DFT results

Sc₄As₃N (Pm3̄m)
functional: r2SCAN
remark: doubtful: the cell and its end members may not have kept one structure
alloy formation enthalpy from the Fm3̄m parent compounds ScN and ScAs: 368.1 meV/atom

Bi₂InNaCs₂ (Ibam)
functional: r2SCAN+rVV10
enthalpy of formation: -0.57 eV/atom